Computed values

Crystal & Theory & Remark & Electronic permittivity of the film along the normal \\
\hline
ferroelectric orthorhombic hafnium oxide (210)/face-centered cubic platinum(111) junction & r2SCAN+rVV10 & this method missed its lab check & 4.70 \\
tetragonal lanthanum oxyfluoride (001)/hexagonal tungsten carbide (101̄0) junction & r2SCAN+rVV10 & this method missed its lab check & 3.15 \\
P63/m Si3N4(0001) on Fm-3m NiSi2(111) & r2SCAN+rVV10 & this method missed its lab check & 4.10 \\